Calculated properties

formula  space group  theory  calculated gap of one spin [eV]
cubic PbCrO₃  #221  HSE06  3.61
rhombohedral Sc₆TaO₁₂  #148  HSE06  6.02
trigonal Mn₃BrCl₇  #156  HSE06  4.71
tetragonal RbCuMn₂Cl₇  #119  HSE06  5.26
Ag6TcF12  R-3  HSE06  3.83
tetragonal BaMn₂CmO₆  #123  HSE06  3.55
cubic Ba₂InZrO₆  #225  HSE06  6.50
Cs2Pa3UO12  R-3m  HSE06  4.09
Ba4LaZr3O12  Im-3m  HSE06  5.13
YAg2F6  Immm  HSE06  5.28